rock salt PbTe (Fm-3m) was studied in GGA-PBE, where its cell volume equals 283.5 Å³ and its number of atoms in the cell equals 8. Within PET-OMat-S (machine-learned potential), IrCo3Ge4 (Pm) (remark: doubtful: it relaxed to a cell whose proportions differ from the given one's by over 8%) is found to have a unit cell volume of 112.4 Å³, a number of formula units Z of 1 and a volume per atom of 14.05 Å³. AlScN2 (Cm) was studied in GGA-PBE, where its volume of the conventional unit cell equals 298.7 Å³ and its number of formula units Z equals 6. CsCl-type PdMg (Pm-3m) was studied in r2SCAN meta-GGA, where its volume of the unit cell (Z = 1) equals 31.38 Å³.